C26H36N4O8Zn (P-1) by r2SCAN+rVV10 → effective mass of electrons 19.00 m_0
La5InTe8 (I-4, #82) by r2SCAN+rVV10 → effective mass of electrons 0.73 m_0
ordered Cd0.25Zn0.75Se0.75Te0.25 (P3m1, #156) by DFT-r2SCAN → effective mass of electrons 0.12 m_0
GeGaSbSe (P3m1, #156) by HSE06+D3(BJ) → effective mass of electrons 0.11 m_0
PtSiSb (Pbca, #61) by HSE06 with spin-orbit coupling where it matters, over all directions → effective mass of electrons 0.61 m_0
Fe3O2F4 (Pm) by r2SCAN+U → effective mass of electrons 31.00 m_0
RbLi2OCl (P4/mmm, #123) by DFT-PBEsol → effective mass of electrons 0.48 m_0
Cr2Se2IBr (Pmm2) by r2SCAN+rVV10 → effective mass of electrons 0.65 m_0
NbOIBr2 (C2, #5) by r2SCAN+rVV10 → effective mass of electrons 5.20 m_0
InSbS3 (C2/m, #12) by r2SCAN+rVV10 → effective mass of electrons 0.52 m_0
CsYSeS (P-3m1, #164) by r2SCAN+rVV10 → effective mass of electrons 0.51 m_0
YbAcON (Pca2_1, #29) by DFT-r2SCAN → effective mass of electrons 1.10 m_0
Cs6CdCl8 (Fm-3m, #225) by r2SCAN+rVV10 → effective mass of electrons 0.56 m_0
ordered CuCl0.5I0.25Br0.25 (I-4, #82) by DFT (LDA) → effective mass of electrons 0.20 m_0
sodium hydrogen selenide (P4mm, #99) by optB88-vdW → effective mass of electrons 0.35 m_0
strontium tellurite (P2_1/c, #14) by DFT-r2SCAN → effective mass of electrons 1.30 m_0